{"compound": "TlCuMnCl5", "space_group": "C2/c", "method": "r2SCAN+U+rVV10", "calculated least direct gap [eV]": 0.22, "calculated band gap with spin-orbit coupling [eV]": 0.09}
{"compound": "triclinic Al₂MnSSe₃", "space_group": "P1, #1", "system": "300 K", "method": "r2SCAN", "frequency below which heat is carried in 100 nm grains (50%) [cm-1]": 51, "frequency below which heat is carried in 100 nm grains (90%) [cm-1]": 113}
{"compound": "PbSnS2", "space_group": "Pmc21", "method": "r2SCAN+rVV10", "mean mass of the heavier carrier [mₑ]": 0.54}
{"compound": "orthorhombic Al₁₄GaZn", "space_group": "Amm2, #38", "method": "r2SCAN", "states at the Fermi level per eV per atom of its element (Zn 3d)": 0.018, "states at the Fermi level per eV per atom of its element (Ga 4s)": 0.10, "states at the Fermi level per eV per atom of its element (Ga 4p)": 0.26, "states at the Fermi level per eV per atom of its element (Al 3p)": 0.25}